Q: What does r²SCAN give for tetragonal In3Zn4MgCa2 in P-4m2?
A: The reflectance at 450 nm is 55 %, the reflectance at 550 nm is 60 %, the reflectance at 633 nm is 54 % and the reflectance at 650 nm is 52 %.

Q: What does r²SCAN give for orthorhombic GaZnAuZr in Pmmm?
A: The reflectance at 450 nm is 46 %, the reflectance at 550 nm is 45 %, the reflectance at 633 nm is 46 % and the reflectance at 650 nm is 47 %.

Q: What does r²SCAN give for Mo3B2 in Immm?
A: The reflectance at 450 nm is 52 %, the reflectance at 550 nm is 54 %, the reflectance at 633 nm is 56 % and the reflectance at 650 nm is 57 %.

Task: estimate the r²SCAN+rVV10 result for monoclinic Sn2Cs2Sb2Te in C2/m.
Answer: reflectance at 450 nm 30 %, reflectance at 550 nm 28 %, reflectance at 633 nm 33 % and reflectance at 650 nm 36 %

Q: What does r²SCAN give for Au8In2Sn in Immm?
A: The reflectance at 450 nm is 65 %, the reflectance at 550 nm is 72 %, the reflectance at 633 nm is 74 % and the reflectance at 650 nm is 75 %.

Task: estimate the r²SCAN result for tetragonal Al2Ir3Mo in P4/mmm.
Answer: reflectance at 450 nm 50 %, reflectance at 550 nm 57 %, reflectance at 633 nm 56 % and reflectance at 650 nm 56 %

Q: What does r²SCAN give for orthorhombic Sn2Mg5Sr in Immm?
A: The reflectance at 450 nm is 65 %, the reflectance at 550 nm is 59 %, the reflectance at 633 nm is 59 % and the reflectance at 650 nm is 60 %.

Q: What does r²SCAN give for orthorhombic Zr3Hf in Pmmn?
A: The reflectance at 450 nm is 60 %, the reflectance at 550 nm is 63 %, the reflectance at 633 nm is 61 % and the reflectance at 650 nm is 61 %.

Q: What does r²SCAN+U give for trigonal ScMn2Sr3O9 in P-3m1?
A: The reflectance at 450 nm is 22 %, the reflectance at 550 nm is 22 %, the reflectance at 633 nm is 17 % and the reflectance at 650 nm is 16 %.

Task: estimate the r²SCAN+rVV10 result for rhombohedral HfRaAs2 in R-3m.
Answer: reflectance at 450 nm 28 %, reflectance at 550 nm 40 %, reflectance at 633 nm 41 % and reflectance at 650 nm 41 %

Q: What does r²SCAN give for orthorhombic Ir3Ba2 in Cmce?
A: The reflectance at 450 nm is 53 %, the reflectance at 550 nm is 52 %, the reflectance at 633 nm is 54 % and the reflectance at 650 nm is 54 %.

Task: estimate the r²SCAN result for hexagonal AlAg3Ca in P63/mmc.
Answer: reflectance at 450 nm 63 %, reflectance at 550 nm 70 %, reflectance at 633 nm 74 % and reflectance at 650 nm 75 %

Task: estimate the r²SCAN result for monoclinic CuPtCa4 in C2/c.
Answer: reflectance at 450 nm 49 %, reflectance at 550 nm 69 %, reflectance at 633 nm 71 % and reflectance at 650 nm 71 %

Q: What does r²SCAN give for orthorhombic GaAu2Ba in Pnma?
A: The reflectance at 450 nm is 47 %, the reflectance at 550 nm is 54 %, the reflectance at 633 nm is 53 % and the reflectance at 650 nm is 53 %.

Task: estimate the r²SCAN result for tetragonal Cu2Nb2GeSi in P4mm.
Answer: reflectance at 450 nm 52 %, reflectance at 550 nm 49 %, reflectance at 633 nm 53 % and reflectance at 650 nm 53 %

Q: What does r²SCAN give for LaYNiPt in Amm2?
A: The reflectance at 450 nm is 50 %, the reflectance at 550 nm is 52 %, the reflectance at 633 nm is 53 % and the reflectance at 650 nm is 53 %.

Q: What does r²SCAN give for tetragonal RhLaSr2Ba in P4/mmm?
A: The reflectance at 450 nm is 56 %, the reflectance at 550 nm is 50 %, the reflectance at 633 nm is 48 % and the reflectance at 650 nm is 48 %.

Task: estimate the r²SCAN result for CrB-type YSi in Cmcm.
Answer: reflectance at 450 nm 44 %, reflectance at 550 nm 40 %, reflectance at 633 nm 43 % and reflectance at 650 nm 42 %

Q: What does r²SCAN+rVV10 give for rhombohedral Sc2SbTe in R3m?
A: The reflectance at 450 nm is 38 %, the reflectance at 550 nm is 42 %, the reflectance at 633 nm is 39 % and the reflectance at 650 nm is 38 %.

Q: What does r²SCAN give for cubic AlMnCrNb in F-43m?
A: The reflectance at 450 nm is 55 %, the reflectance at 550 nm is 54 %, the reflectance at 633 nm is 55 % and the reflectance at 650 nm is 55 %.

Q: What does r²SCAN give for hexagonal InCuDy in P-62m?
A: The reflectance at 450 nm is 50 %, the reflectance at 550 nm is 54 %, the reflectance at 633 nm is 52 % and the reflectance at 650 nm is 54 %.

Q: What does r²SCAN give for Ti4ON in I41md?
A: The reflectance at 450 nm is 49 %, the reflectance at 550 nm is 53 %, the reflectance at 633 nm is 52 % and the reflectance at 650 nm is 53 %.

Q: What does r²SCAN+rVV10 give for monoclinic Bi2La4SbTe in P2/m?
A: The reflectance at 450 nm is 36 %, the reflectance at 550 nm is 36 %, the reflectance at 633 nm is 36 % and the reflectance at 650 nm is 36 %.

Task: estimate the r²SCAN result for tetragonal Ru2Nb2Y in I4/mmm.
Answer: reflectance at 450 nm 51 %, reflectance at 550 nm 48 %, reflectance at 633 nm 50 % and reflectance at 650 nm 50 %